Calculated properties

crystal	symmetry	method	ε″ (interband, 0.5 eV)	ε″ (interband, 0.75 eV)	ε″ (interband, 1 eV)	ε″ (interband, 1.25 eV)	ε″ (interband, 1.5 eV)	ε″ (interband, 2 eV)
NaAuSn	Pnma	r²SCAN	30	36	41	30	20	23